DFT results

Formula & Space group & System & Theory & Remark & Result \\
\hline
MgCdZn8Te10 & P1 & neutral H interstitial, 40-atom cell & hybrid DFT (HSE06) & doubtful & calculated widest gap near the Fermi level 1.335 eV \\
1T-cobalt ditelluride & - & - & r2SCAN+rVV10 & - & rms displacement along one axis at 298 K (Co) 0.095 Å; rms displacement along one axis at 298 K (Te) 0.096 Å \\
monoclinic Rb₃La₂PaSe₆ & C2/m, #12 & - & r2SCAN+rVV10 & - & calculated band gap 0.00 eV \\
LaTlI & - & Ra(La) in a sheet, sublattice concentration 1/8 & hybrid DFT (HSE06) & doubtful & calculated widest gap near the Fermi level 0.490 eV; net spin moment of the cell 0.500 μB; largest spin moment on one atom 0.034 μB \\
Rb4Hf5O12 & P-3m1 & - & DFT (r2SCAN) & - & electrons per atom (filled shells, Rb 4p) 5.9; band centre from the valence band top (filled shells, Rb 4p) -8.97 eV; electrons per atom (filled shells, Hf 5d) 1.8; band centre from the valence band top (filled shells, Hf 5d) -2.98 eV; electrons per atom (filled shells, O 2p) 5.0; band centre from the valence band top (filled shells, O 2p) -2.10 eV \\
Ca2MgS3 & P-3m1 & - & DFT (PBEsol) & - & lowest optical phonon at the zone centre (negative if imaginary) 128.2 cm⁻¹; mean electronic relative permittivity 5.366; mean lattice thermal conductivity at 300 K 10.67 W/(m K); lattice thermal conductivity across the c axis at 300 K 10.11 W/(m K); lattice thermal conductivity along the c axis at 300 K 11.79 W/(m K); mean lattice thermal conductivity at 300 K with a single isotope of each element 11.08 W/(m K) \\
triclinic BaAl₂SiSe₆ & P1, #1 & - & DFT (PBEsol) & - & bulk modulus 31 GPa \\
trigonal Gd₂SiI₂ & P3̄m1, #164 & - & r2SCAN+rVV10 shifted to the HSE06 gap & - & refractive index at 589 nm (across c) 1.76; refractive index at 589 nm (along c) 3.36 \\
monoclinic Bi₃NbO₅ & Pc, #7 & - & r2SCAN+rVV10 & - & density 8.68 g/cm³; energy above competing phases 158 meV/atom; cohesive energy 4.85 eV/atom; states at Fermi level 0.11 per eV per atom \\
orthorhombic GaOF & Pmmn, #59 & - & r2SCAN+rVV10 shifted to the HSE06 gap & - & onset of direct absorption at 1 per μm 5.17 eV; calculated onset above band gap 0.09 eV; onset of direct absorption at 10 per μm 6.58 eV; direct absorption at 589 nm 0.00 per μm; efficiency of an ideal solar cell 0.5 μm thick by direct absorption 0.0 % \\
LaCrO3 & Pnma & - & DFT (r2SCAN) & not the ground state & net magnetic moment 0.60 μB/atom \\
Cs5SbO & Immm & - & r2SCAN+rVV10 shifted to the HSE06 gap & - & calculated onset above band gap 0.38 eV; onset of direct absorption at 10 per μm 1.93 eV; direct absorption at 589 nm 17 per μm; efficiency of an ideal solar cell 0.5 μm thick by direct absorption 23.8 % \\